First-principles data

formula & space group & theory & result \\
\hline
Ag$_3$GaSnO$_5$ & #13 & r2SCAN+rVV10 & cell volume (Z = 8) 1060 Å³ \\
PtPdIn & #12 & r2SCAN meta-GGA & cell volume 199.2 Å³; number of atoms in the cell 12; volume per atom 16.60 Å³ \\
La2Ni8GaCu & P-6m2 & DFT (PBEsol) & cell volume (Z = 1) 170.0 Å³ \\
GaAlI2Cl2 & Fmm2 & r2SCAN+D4 & cell volume 839.3 Å³; number of formula units Z 4 \\
Ti6PtAu & Pm-3 & r2SCAN meta-GGA & cell volume (8 atoms) 129.0 Å³ \\
La$_2$GeSi$_3$ & #25 & r2SCAN meta-GGA & cell volume (6 atoms) 134.3 Å³ \\
PbSi$_5$N$_8$ & #166 & GFN1-xTB (tight binding) & cell volume (hexagonal axes) 409.6 Å³; number of formula units Z 3; volume per atom 9.752 Å³ \\
Zr$_2$GeN$_4$ & #74 & r2SCAN meta-GGA & cell volume 698.3 Å³; number of formula units Z 8; volume per atom 12.47 Å³ \\
TiPd$_5$Sb & #123 & r2SCAN meta-GGA & cell volume 117.1 Å³; number of formula units Z 1 \\
CoNiZnAl & #216 & r2SCAN meta-GGA & cell volume (16 atoms) 186.6 Å³ \\
CH$_7$N$_7$O$_4$ & #7 & r2SCAN+D3(BJ) & cell volume 339.6 Å³; number of formula units Z 2; volume per atom 8.936 Å³ \\
Mg3Al & Fmmm & HSE06 hybrid DFT & cell volume 335.8 Å³; number of atoms in the cell 16; volume per atom 20.98 Å³ \\